| compound | symmetry | method | result |
|---|---|---|---|
| Cs$_5$AuSn$_4$ | I$\bar{4}$ | r2SCAN | volume of the unit cell (20 atoms) 988.6 Å³ |
| Y$_4$AsP$_2$Se | P2/m | BEEF-vdW | unit cell volume 189.2 Å³; number of formula units Z 1 |
| SiSn | Pm$\bar{3}$m | PBE | unit-cell volume 43.25 Å³; number of formula units Z 1 |
| InAl$_2$GaAsBi$_3$ | Pm | SOGGA | cell volume V (8 atoms) 243.7 Å³ |
| SrPd$_3$Ag$_2$ | P6/mmm | BEEF-vdW | volume of the conventional unit cell 125.4 Å³; number of atoms in the cell 6; volume per atom 20.90 Å³ |
| tetragonal KBaMg3P3 | P4/nmm | LAK | unit cell volume 389.9 Å³; number of formula units Z 2 |
| HfZrTi2O8 | Amm2 | MACE-MPA-0 (machine-learned potential) | unit cell volume 261.6 Å³; number of formula units Z 2 |
| Ti$_7$V$_6$ | R$\bar{3}$m | r2SCAN | unit-cell volume (hexagonal axes, 39 atoms) 605.3 Å³ |
| C11H12O5S | P-1 | r2SCAN+rVV10 | cell volume 535.9 Å³; number of atoms in the cell 58 |
| Pb$_4$Cu$_3$MnO$_{12}$ | R3 | r2SCAN | cell volume V (hexagonal axes) 718.8 Å³; number of formula units Z 3 |
| CaCdC$_2$O$_6$ | R$\bar{3}$ | SevenNet-0 (machine-learned potential) | volume of the conventional unit cell (hexagonal axes, Z = 3) 371.8 Å³ |
| HfWO4 | I-4m2 | r2SCAN | unit-cell volume (12 atoms) 159.0 Å³; volume per atom 13.25 Å³ |
| β-silicon nitride | P6$_3$/m | LDA | conventional cell volume 144.2 Å³; number of formula units Z 2; volume per atom 10.30 Å³ |
| RbSrTiNbO$_6$ | Pmn2$_1$ | r2SCAN | volume of the unit cell (20 atoms) 256.4 Å³; volume per atom 12.82 Å³ |
| POF | P2$_1$ | HSE06+D3 | unit cell volume (Z = 2) 100.7 Å³ |
| Li$_3$SCl | P6$_3$mc | r2SCAN | cell volume V (Z = 2) 178.3 Å³ |
| GdLuTi4Ir4 | Cmmm | r2SCAN | unit-cell volume (Z = 2) 381.5 Å³ |
| Mg$_3$Pt$_2$Ga | Fd$\bar{3}$m | r2SCAN | unit cell volume (Z = 16) 1660 Å³ |
| SrYAu$_2$Ga$_2$ | P$\bar{3}$m1 | BEEF-vdW | cell volume V 142.6 Å³; number of formula units Z 1; volume per atom 23.76 Å³ |
| cubic perovskite strontium stannate | - | PBEsol | cell volume V (5 atoms) 66.98 Å³; volume per atom 13.40 Å³ |
| AuPAs | P2$_1$3 | r2SCAN | conventional cell volume 228.5 Å³; number of atoms in the cell 12; volume per atom 19.04 Å³ |
| BAlNP | Pmm2 | optB88-vdW | unit cell volume 45.34 Å³; number of formula units Z 1 |
| L12 Mn$_3$Ir | - | MS2 | conventional cell volume (Z = 1) 49.48 Å³ |
| ordered Ga$_{0.5}$Al$_{0.5}$P | Pmn2$_1$ | MACE-MPA-0+D3(BJ) (machine-learned potential) | cell volume V (8 atoms) 162.7 Å³ |